Computed values

Crystal & Symmetry & Functional & Remark & Magnetic moment [μB per formula unit] \\
\hline
NbO2Cl & P2_1/m, no. 11 & r²SCAN+rVV10 & - & 0.00 \\
rock-salt EuO & - & PBE+D4+U & - & 7.0 \\
Sr2Ni3F10 & C2/m, no. 12 & r²SCAN+U & - & 0.00 \\
Nb3Cu & Pm-3n, no. 223 & r2SCAN & the magnetic order is undecided & 0.53 \\
Ba2Y2CuPtO8 & Pnma, no. 62 & r2SCAN & - & 0.00 \\
NaBi3 & Pm-3m, no. 221 & r²SCAN+rVV10 & - & 0.00 \\
1T-ZrS2 & P-3m1, no. 164 & r²SCAN+D4 & - & 0.00 \\
AgCu3O4 & P42/m & r²SCAN+U & - & 0.00 \\